DFT results

Calculations on FeSi₂P₃ [#44] with GGA-PBEsol yield a conventional cell volume (Z = 2) of 206.6 Å³.
With r²SCAN, we obtain for Ca₂LaNdO₄ [#74] a conventional cell volume (Z = 4) of 484.5 Å³.
Calculations on MoCr₅ [#12] with HSEsol yield a conventional cell volume (12 atoms) of 139.7 Å³ and a volume per atom of 11.64 Å³.
Calculations on MgGeTe₂ [#166] with PET-OMat-S (machine-learned potential) yield a conventional cell volume (hexagonal axes, Z = 3) of 325.5 Å³.
With PET-OMat-S (machine-learned potential), we obtain for Hf2TiNi [P4/mmm] a conventional cell volume (Z = 1) of 71.02 Å³.
Calculations on C40 vanadium disilicide [#180] with GGA-PBEsol yield a conventional cell volume (9 atoms) of 112.1 Å³.
Calculations on LaCoGa₆ [#123] with rev-vdW-DF2 yield a conventional cell volume of 144.2 Å³ and a number of formula units Z of 1.
With GGA-PBEsol, we obtain for Li2SnGeSe4 [Cm] a conventional cell volume of 373.4 Å³ and a number of atoms in the cell of 16.
Calculations on RbTlSn₂O₃ [#198] with r²SCAN yield a conventional cell volume of 653.0 Å³ and a number of atoms in the cell of 28.
With r²SCAN, we obtain for Mn₄FeH₃ [#12] a conventional cell volume of 147.8 Å³ and a number of atoms in the cell of 16.
With r²SCAN, we obtain for cubic perovskite SrFeO3 [Pm-3m] a conventional cell volume of 56.12 Å³ and a number of atoms in the cell of 5.
Calculations on AlH₂F [#123] with GGA-PBEsol yield a conventional cell volume (4 atoms) of 42.25 Å³ and a volume per atom of 10.56 Å³.
Calculations on ScAg₅ [#123] with r²SCAN yield a conventional cell volume of 108.7 Å³ and a number of formula units Z of 1.
With r²SCAN, we obtain for Li2CuMn3N3 [Pmmn] a conventional cell volume of 197.5 Å³ and a number of atoms in the cell of 18.
Calculations on L10 FePt [P4/mmm] with AM05 yield a conventional cell volume of 26.71 Å³, a number of atoms in the cell of 2 and a volume per atom of 13.36 Å³.
Calculations on TiPtSe₄ [#10] with PBE+D3(BJ) yield a conventional cell volume (6 atoms) of 124.3 Å³ and a volume per atom of 20.72 Å³.
With GGA-PBEsol, we obtain for hafnium disulfide [#227] a conventional cell volume (48 atoms) of 1055 Å³.
Calculations on FeOsCl8 [Cmcm] with r2SCAN+U+rVV10 yield a conventional cell volume (40 atoms) of 1027 Å³ and a volume per atom of 25.67 Å³.
Calculations on tetragonal lanthanum dicarbide with r²SCAN yield a conventional cell volume of 102.8 Å³ and a number of atoms in the cell of 6.
Calculations on BaNiPdP2 [P4/nmm] with r²SCAN yield a conventional cell volume (10 atoms) of 197.0 Å³.
Calculations on Zr6CdAg [Pm-3] with LDA yield a conventional cell volume of 162.2 Å³ and a number of formula units Z of 1.
With r²SCAN, we obtain for Mg₃Cd₅Zn₂S₆Se₄ [#1] a conventional cell volume of 490.8 Å³ and a number of formula units Z of 1.
Calculations on Zr₅Al₂Ge₃ [#166] with PET-OMat-S (machine-learned potential) yield a conventional cell volume (hexagonal axes) of 643.2 Å³ and a number of formula units Z of 3.
With TM, we obtain for AgAlGeSe₄ [#82] a conventional cell volume of 343.1 Å³ and a number of atoms in the cell of 14.
Calculations on BaIn2Sb [P4mm] with SCAN+rVV10 yield a conventional cell volume (Z = 1) of 131.5 Å³.
With GGA-PBEsol, we obtain for Hf2TaSi2 [P4/mbm] a conventional cell volume (Z = 2) of 168.1 Å³ and a volume per atom of 16.81 Å³.
Calculations on CaTc₂Ge₂ [#12] with GGA-PBEsol yield a conventional cell volume of 179.0 Å³, a number of atoms in the cell of 10 and a volume per atom of 17.90 Å³.
Calculations on Mg₃HgS₂Se₂ [#160] with r²SCAN yield a conventional cell volume (hexagonal axes) of 605.2 Å³ and a number of formula units Z of 3.
Calculations on Bi₇IrBr₁₂ [#166] with r2SCAN+rVV10 yield a conventional cell volume (hexagonal axes, Z = 3) of 2003 Å³ and a volume per atom of 33.38 Å³.
Calculations on KYTe2 [R-3m] with MACE-MPA-0 (machine-learned potential) yield a conventional cell volume (hexagonal axes) of 435.3 Å³ and a number of atoms in the cell of 12.
With r²SCAN, we obtain for MgCoPt2 [P4/mmm] a conventional cell volume of 57.68 Å³ and a number of formula units Z of 1.
Calculations on MgCu₄P₂ [#166] with r²SCAN yield a conventional cell volume (hexagonal axes) of 286.4 Å³, a number of atoms in the cell of 21 and a volume per atom of 13.64 Å³.